DFT results

- Pcca BiGaO3(001) on P21/c TaON(100): r2SCAN+rVV10 work of separation 1.77 J m⁻², shortest interatomic distance across the interface 1.97 angstrom, interfacial dipole energy -0.330 eV